1. Dy2CdGe2 (dysprosium cadmium germanide) (P4/mbm): PBEsol unit cell volume (Z = 2) 214.2 Å³
2. Rb2KPu3O12 (rubidium potassium plutonium oxide) (R-3m): r2SCAN cell volume V (hexagonal axes) 945.0 Å³, number of atoms in the cell 54
3. Nb2MnFeIr2Al2 (P-4m2): HSE06 (remark: doubtful: the cell isn't fully relaxed) volume of the unit cell 112.9 Å³, number of atoms in the cell 8
4. HfZrS4 (hafnium zirconium sulfide) (Cmmm): PBEsol unit cell volume 269.1 Å³, number of formula units Z 2
5. Fr2MoI6 (francium molybdenum iodide) (Fm-3m): r²SCAN+U+rVV10 conventional cell volume (Z = 4) 1522 Å³, volume per atom 42.29 Å³
6. RhCo6Pt (P-6m2): MACE-MPA-0 (machine-learned potential) volume of the unit cell 96.28 Å³, number of formula units Z 1
7. RuPdP (ruthenium palladium phosphide) (F-43m): r²SCAN+SOC cell volume V (Z = 4) 171.7 Å³
8. Y2ScB2N3 (Cmmm): r2SCAN unit cell volume 187.4 Å³, number of formula units Z 2
9. HfWSi (hafnium tungsten silicide) (P4/nmm): HSE06 cell volume V (Z = 2) 100.7 Å³
10. SnGe5N8 (R-3m): MACE-MPA-0 (machine-learned potential) conventional cell volume (hexagonal axes) 454.7 Å³, number of formula units Z 3
11. ZnIn2TeS3 (P2/m): r²SCAN+rVV10 unit-cell volume 355.3 Å³, number of formula units Z 2
12. half-Heusler TaFeSb: PET-OMat-S (machine-learned potential) unit cell volume (12 atoms) 210.9 Å³